DFT-r2SCAN predicts that LaMg2Sn2 (P4/mmm) has a size of the Mg NMR quadrupolar coupling CQ of 2.90 MHz, a highest Mg NQR frequency of 0.853 MHz, a Sn-site Vzz of 13.2 ×10²¹ V/m² and a ηQ(Sn) of 0.00. DFT-r2SCAN gives MoNi2Pt2 (C2/m) a size of the Ni NMR quadrupolar coupling CQ of 9.37 MHz and a highest Ni NQR frequency of 4.95 MHz. DFT-r2SCAN gives InGaAl2O6 (C2/c) a size of the Ga NMR quadrupolar coupling CQ of 43.0 MHz, a highest Ga NQR frequency of 21.5 MHz, an Al-site Vzz of -1.74 ×10²¹ V/m², a ηQ(Al) of 0.64, a size of the Al NMR quadrupolar coupling CQ of 6.15 MHz and a highest Al NQR frequency of 1.73 MHz. r²SCAN+rVV10 gives CsK2Pb2Br7 (Imm2) a size of the K NMR quadrupolar coupling CQ of 1.85 MHz, a highest K NQR frequency of 0.929 MHz, a Pb-site Vzz of -8.60 ×10²¹ V/m² and a ηQ(Pb) of 0.51. r²SCAN+rVV10 gives C15H14BrN2O3V (Pc) a size of the Br NMR quadrupolar coupling CQ of 564 MHz and a highest Br NQR frequency of 282 MHz. r²SCAN+rVV10 gives K2BiScSe4 (P2/m) a size of the Sc NMR quadrupolar coupling CQ of 3.66 MHz and a highest Sc NQR frequency of 0.765 MHz. DFT-r2SCAN gives Hf2TiPdN (P4/mmm) a size of the Ti NMR quadrupolar coupling CQ of 57.4 MHz, a highest Ti NQR frequency of 12.3 MHz, a N-site Vzz of -0.38 ×10²¹ V/m², a ηQ(N) of 0.00, a size of the N NMR quadrupolar coupling CQ of 0.187 MHz and a highest N NQR frequency of 0.140 MHz. DFT-r2SCAN predicts that CsNaNbOF5 (Pbcn) has a size of the Nb NMR quadrupolar coupling CQ of 90.5 MHz, a highest Nb NQR frequency of 15.0 MHz, an O-site Vzz of -4.62 ×10²¹ V/m², a ηQ(O) of 0.18, a size of the O NMR quadrupolar coupling CQ of 2.86 MHz and a highest O NQR frequency of 0.852 MHz. r²SCAN+rVV10 predicts that C10H6N2O4S2 (P2_1/c) has a size of the S NMR quadrupolar coupling CQ of 37.4 MHz and a highest S NQR frequency of 20.6 MHz. DFT-r2SCAN gives BaCaAg2 (P4/mmm) a size of the Ca NMR quadrupolar coupling CQ of 2.66 MHz, a highest Ca NQR frequency of 0.569 MHz, an Ag-site Vzz of -1.68 ×10²¹ V/m² and a ηQ(Ag) of 0.00. DFT-r2SCAN predicts that Sc3Mg2Pd2 (C2/m) has a size of the Pd NMR quadrupolar coupling CQ of 140 MHz and a highest Pd NQR frequency of 38.8 MHz. r²SCAN+rVV10 gives La6ZnN2 (I4/mmm) a size of the N NMR quadrupolar coupling CQ of 0.782 MHz and a highest N NQR frequency of 0.587 MHz. DFT-r2SCAN predicts that Na2RuNbO6 (P2_1/c) has a size of the Ru NMR quadrupolar coupling CQ of 4.28 MHz, a highest Ru NQR frequency of 1.20 MHz, a Nb-site Vzz of -0.68 ×10²¹ V/m², a ηQ(Nb) of 0.78, a size of the Nb NMR quadrupolar coupling CQ of 5.23 MHz and a highest Nb NQR frequency of 0.826 MHz. r²SCAN+U gives BaFe4InO7 (P21) a size of the In NMR quadrupolar coupling CQ of 51.8 MHz and a highest In NQR frequency of 8.56 MHz. DFT-r2SCAN predicts that ZrVCr (Imma) has a size of the V NMR quadrupolar coupling CQ of 1.72 MHz, a highest V NQR frequency of 0.350 MHz, a Cr-site Vzz of 0.67 ×10²¹ V/m², a ηQ(Cr) of 0.91, a size of the Cr NMR quadrupolar coupling CQ of 2.42 MHz and a highest Cr NQR frequency of 1.37 MHz. r²SCAN+rVV10 predicts that K2LiSrBr5 (Cmc2_1) has a size of the Sr NMR quadrupolar coupling CQ of 17.8 MHz and a highest Sr NQR frequency of 2.75 MHz. r²SCAN+rVV10 gives RbLiCeCl6 (P-31c) a size of the Li NMR quadrupolar coupling CQ of 0.015 MHz, a highest Li NQR frequency of 0.007 MHz, a Ce-site Vzz of 0.43 ×10²¹ V/m², a ηQ(Ce) of 0.00, a Cl-site Vzz of 3.40 ×10²¹ V/m² and a ηQ(Cl) of 0.58. DFT-r2SCAN predicts that Nb4GaB2P (P-6m2) has a size of the B NMR quadrupolar coupling CQ of 0.047 MHz, a highest B NQR frequency of 0.023 MHz, a P-site Vzz of -1.22 ×10²¹ V/m² and a ηQ(P) of 0.00. r²SCAN+rVV10 gives Y2AlSb (Amm2) a size of the Sb NMR quadrupolar coupling CQ of 100 MHz and a highest Sb NQR frequency of 29.5 MHz. DFT-r2SCAN predicts that Sc4RuInGa2 (R-3m) has a size of the In NMR quadrupolar coupling CQ of 87.5 MHz, a highest In NQR frequency of 14.6 MHz, a Ga-site Vzz of 1.55 ×10²¹ V/m², a ηQ(Ga) of 0.00, a size of the Ga NMR quadrupolar coupling CQ of 6.41 MHz and a highest Ga NQR frequency of 3.20 MHz. r²SCAN+rVV10 gives RbBiSiTe4 (P2_1/m) a size of the Bi NMR quadrupolar coupling CQ of 151 MHz, a highest Bi NQR frequency of 24.4 MHz, a Si-site Vzz of 0.48 ×10²¹ V/m² and a ηQ(Si) of 0.92. DFT-r2SCAN predicts that BaReH9 (Cmcm) has a size of the Re NMR quadrupolar coupling CQ of 50.5 MHz and a highest Re NQR frequency of 15.1 MHz. r²SCAN+U predicts that GdNi(SO4)(OH)3 (Pnma) has a size of the Ni NMR quadrupolar coupling CQ of 23.9 MHz, a highest Ni NQR frequency of 12.3 MHz, a S-site Vzz of -1.07 ×10²¹ V/m², a ηQ(S) of 0.30, a size of the S NMR quadrupolar coupling CQ of 1.79 MHz and a highest S NQR frequency of 0.910 MHz. DFT-r2SCAN predicts that K2Zn(SeO3)2 (R-3m) has a size of the Zn NMR quadrupolar coupling CQ of 1.63 MHz, a highest Zn NQR frequency of 0.489 MHz, a Se-site Vzz of -34.9 ×10²¹ V/m², a ηQ(Se) of 0.00, an O-site Vzz of 13.4 ×10²¹ V/m² and a ηQ(O) of 0.16. DFT-r2SCAN predicts that TaMn4Ru (F-43m) has a size of the Mn NMR quadrupolar coupling CQ of 36.4 MHz, a highest Mn NQR frequency of 10.9 MHz, a Ru-site Vzz of 1.09 ×10²¹ V/m², a ηQ(Ru) of 0.20, a size of the Ru NMR quadrupolar coupling CQ of 12.1 MHz and a highest Ru NQR frequency of 3.60 MHz. r²SCAN+rVV10 gives CsKSnSe2S (C2/m) a size of the K NMR quadrupolar coupling CQ of 0.573 MHz, a highest K NQR frequency of 0.293 MHz, a Sn-site Vzz of -12.8 ×10²¹ V/m², a ηQ(Sn) of 0.93, a S-site Vzz of -12.6 ×10²¹ V/m² and a ηQ(S) of 0.47. r²SCAN+rVV10 predicts that GeAsTe3 (P-31m) has a size of the As NMR quadrupolar coupling CQ of 26.0 MHz, a highest As NQR frequency of 13.0 MHz, a Te-site Vzz of 32.5 ×10²¹ V/m² and a ηQ(Te) of 0.07. DFT-r2SCAN predicts that BaCaRu2Ge2 (P4mm) has a size of the Ca NMR quadrupolar coupling CQ of 0.261 MHz, a highest Ca NQR frequency of 0.056 MHz, a Ru-site Vzz of 7.38 ×10²¹ V/m², a ηQ(Ru) of 0.09, a size of the Ru NMR quadrupolar coupling CQ of 82.1 MHz and a highest Ru NQR frequency of 24.6 MHz. DFT-r2SCAN predicts that Sr2Pd4AsP3 (P-4m2) has a size of the As NMR quadrupolar coupling CQ of 108 MHz and a highest As NQR frequency of 54.1 MHz. DFT-r2SCAN gives ScCu9Ga2 (R-3m) a size of the Ga NMR quadrupolar coupling CQ of 4.48 MHz and a highest Ga NQR frequency of 2.24 MHz. r²SCAN+rVV10 gives ScZrTe3 (C2/m) a size of the Zr NMR quadrupolar coupling CQ of 8.32 MHz and a highest Zr NQR frequency of 2.32 MHz. DFT-r2SCAN gives Sc2Pd2Ga3 (C2/m) a size of the Pd NMR quadrupolar coupling CQ of 51.3 MHz and a highest Pd NQR frequency of 14.6 MHz.